First-principles data

In2MgLa2 (C2/m)
functional: r²SCAN
shear modulus of elasticity: 27.3 GPa
E: 68.9 GPa
Poisson coefficient: 0.26
mass per unit volume: 5.82 g/cm3
bulk modulus −V(∂P/∂V): 47.8 GPa
Ranganathan–Ostoja-Starzewski anisotropy index: 0.54

SnIn6 (R-3)
functional: r²SCAN
imaginary part of the interband dielectric function at 0.5 eV: 127
imaginary part of the interband dielectric function at 0.75 eV: 53
imaginary part of the interband dielectric function at 1 eV: 38
imaginary part of the interband dielectric function at 1.25 eV: 45
imaginary part of the interband dielectric function at 1.5 eV: 37
imaginary part of the interband dielectric function at 2 eV: 20

Cs2KInCl6 (Fm-3m)
functional: r²SCAN+rVV10 shifted to the HSE06 gap
photon energy hν at the 10 per micron onset of direct absorption: 6.04 eV
α_dir(589 nm): 0.00 per μm
ideal solar conversion efficiency of a 0.5 micron thick PV cell without phonon-assisted absorption: 0.0 %

YNi4Ga (Cmmm)
functional: HISS
frequency of the lowest Γ-point optical mode (negative values denote imaginary frequencies): 101.1 cm⁻¹

PtIrHf (Cmcm)
functional: r²SCAN
R at λ = 450 nm: 51 %
R at λ = 550 nm: 48 %
R at λ = 633 nm: 49 %
R at λ = 650 nm: 50 %

Al2MoTi2 (C2/m)
functional: r²SCAN
Mo quadrupolar coupling constant CQ (absolute value): 4.13 MHz
highest Mo NQR frequency: 1.16 MHz
Vzz at the Al nucleus: -1.85 ×10²¹ V/m²
Al-site field-gradient asymmetry parameter: 0.72
Al quadrupolar coupling constant CQ (absolute value): 6.54 MHz
highest Al NQR frequency: 1.81 MHz

AlGa3PAs3 (R3m), on the lattice of In3AlPAs3
functional: r²SCAN
frequency of the lowest Γ-point optical mode (negative values denote imaginary frequencies): 54.21 cm⁻¹

In3Zr3Hf2 (Immm)
functional: r²SCAN
mass per unit volume: 9.17 g/cm3
E_compound − E_competing phases: 5 meV/atom
E_coh: 4.95 eV/atom
density of states at the Fermi level: 0.70 per eV per atom

Sn4IrRuCa2 (Amm2)
functional: r²SCAN
remark: metallic, and in good metals electrons carry most of the heat
B/G: 2.03
P-wave velocity VP: 4.13 km s⁻¹
shear-wave speed cs: 2.25 km s⁻¹
average speed of sound: 2.51 km s⁻¹
Debye temp.: 265 K
minimum lattice thermal conductivity κ_min: 0.61 W/(m·K)

Au2PtMg6 (P-62m)
functional: r²SCAN
hyperbolic window width: 0.00 eV
mean imaginary dielectric constant ε₂ due to interband transitions at wavelengths of 800 to 2500 nm: 44

CeCa2KBr8 (P2/m)
functional: r²SCAN+U
effective electron mass at 3° to the [10−1] direction: 30 m₀

Rb2TcI4Br2 (I4/mmm)
functional: r²SCAN+rVV10
conduction-band density-of-states effective mass: 3.8 m₀
effective density of states in the conduction band at room temperature: 1.9e+20 cm⁻³
gap to the next-higher conduction band in the same spin channel: 0.00 eV
hole effective mass: 0.82 m₀
m*_DOS,h: 1.6 m₀
NV (300 K): 5.1e+19 cm⁻³